Simulation summary

RbPS<sub>3</sub> (space group Immm)
functional: HSE06
unit cell volume: 595.8 Å³
number of formula units Z: 4
volume per atom: 29.79 Å³

Tl<sub>2</sub>PdF<sub>6</sub> (space group Fm-3m)
functional: r²SCAN+rVV10
unit cell volume: 596.2 Å³
number of atoms in the cell: 36

Cs2ZnSnSe4 (space group I-42m)
functional: r2SCAN
unit cell volume: 523.4 Å³
number of formula units Z: 2

YIn3N4 (space group Cmc21)
functional: r2SCAN
unit cell volume: 518.1 Å³
number of atoms in the cell: 32